Computed values

1. MgO2 in Pa-3, temperature: 300: Boltzmann equation in r²SCAN mean lattice thermal conductivity in r2SCAN at 300 K 39.5 W/(m K), lattice thermal conductivity in its worst direction at 300 K by the Boltzmann equation in r2SCAN 39.49 W/(m K), ratio of the best direction's lattice thermal conductivity to the worst's at 300 K by the Boltzmann equation in r2SCAN 1.00, mean width of the phonons, as a share of their frequency, at 300 K by the Boltzmann equation in r2SCAN 0.80 %, share of the lattice thermal conductivity that is tunnelling between modes at 300 K by the Boltzmann equation in r2SCAN 2.00 %